Computed values

MACE-MPA-0 (machine-learned potential) run on TiSiCO₆ in P2 finished: cell volume V = 122.2 Å³, number of atoms in the cell = 9
LAK run on Rh₂O₃ in R-3c finished: cell volume V (hexagonal axes, Z = 6) = 331.5 Å³
SevenNet-l3i5 (machine-learned potential) run on Pt₂Ni₅ in I4/mmm finished: cell volume V = 179.1 Å³, number of atoms in the cell = 14
r²SCAN+rVV10 run on Ba₂CdS₃ in Pnma finished: cell volume V (24 atoms) = 669.1 Å³